First-principles data

Formula & Space group & Case & Functional & Result \\
\hline
tristrontium tungstate & P2$_1$/c & - & r²SCANh, of the electrons alone, at long wavelengths & birefringence 0.025; refractive index 1.938 \\
Sc$_2$GaF$_9$ & P$\bar{3}$m1 & - & r2SCAN & elastic constant (C11) 170 GPa; elastic constant (C12) 58.6 GPa; elastic constant (C13) 91.4 GPa; elastic constant (C33) 138 GPa; elastic constant (C44) 88.9 GPa; elastic constant (C14) -46.5 GPa \\
Ca$_2$Ni$_9$Ga & Cmmm & - & r2SCAN & nearest neighbours (Ni–Ni) 2.40 Å; nearest neighbours (Ni–Ga) 2.45 Å; nearest neighbours (Ca–Ni) 2.81 Å \\
Ba$_3$P$_6$O$_6$N$_8$ & P$\bar{3}$ & at T = 600 K & r2SCAN & frequency below which heat is carried (50%) 70 cm-1; frequency below which heat is carried (90%) 545 cm-1 \\
ordered In$_{1.5}$Ga$_{0.5}$AsBi & Pmm2 & constrained to the In$_3$GaAs$_2$Sb$_2$ lattice & AM05 & density of states within about 0.2 eV of the Fermi level 0.051 states/eV per atom \\
Tl$_2$(HF$_2$)$_2$F & P$\bar{1}$ & - & r2SCAN & hole mass (at 24° from [011]) 2.7 m_e; hole mass (at 23° from a) 7.5 m_e; hole mass (at 19° from [11−1]) 11 m_e \\
Ho$_6$Ni$_2$Sn & Immm & - & r2SCAN & unscreened plasma energy of free electrons 1.67 eV; least unscreened plasma energy over polarisations 1.54 eV; lowest plasmon 13.46 eV; plasmonic quality −ε1/ε2 at 633 nm 0.12; sunlight absorbed by an opaque piece 44 %; daylight through a 10 nm film 28 % \\
Rb$_2$Ni$_2$NpS$_4$ & C2/m & - & HSE06 & computed gap of one spin 2.93 eV \\